Simulation summary

| Crystal | Space group | Case | Functional | Calculated band-gap energy [eV] |
|---|---|---|---|---|
| CuHg2GaSe2S2 | Fmm2 | SL with (m, n) = (1, 1) | DFT-HSE06 | 0.67 |